| Crystal | Space group | Method | Bulk modulus [GPa] | experimental value |
|---|---|---|---|---|
| Li4TlInBi2 | P-3m1 | r2SCAN+rVV10 | 33 | - |
| CoAuSe₄ | P2/m | r2SCAN meta-GGA | 52 | - |
| Ba₄PtCuZn₂ | P6̄m2 | r2SCAN+rVV10 | 14 | - |
| LiFe₃Pd₄Al₈ | R3̄m | r2SCAN meta-GGA | 135 | - |
| skutterudite EuRu₄Sb₁₂ | - | r2SCAN meta-GGA | 101 | - |
| Ba3ZnSi3 | Imm2 | r2SCAN meta-GGA | 38 | - |
| Na₅AuO₂Te | P4/mmm | GGA-PBEsol | 34 | - |
| orthorhombic perovskite NdScO₃ | - | PBE+D3 | 166 | - |
| CrVMoO₇ | P1̄ | r2SCAN+U | 87 | - |
| ordered SiTe₀.₂₅S₁.₇₅ | P1 | rev-vdW-DF2 | 15 | - |
| C₁₆H₁₂ | P2₁/c | r2SCAN+rVV10 | 12 | - |
| elpasolite Cs₂KTbCl₆ | - | r2SCAN+rVV10 | 21 | - |
| TlLaP₂S₆ | P2₁/c | r2SCAN+rVV10 | 31 | - |
| ordered GeAs₀.₅P₀.₅ | I4₁md | HSE06 hybrid DFT | 79 | - |
| YZnAl₃ | I4mm | r2SCAN meta-GGA | 84 | - |
| α-Ti | - | r2SCAN meta-GGA | 118 | bulk modulus 108.4 GPa (α (hcp), 293 K) |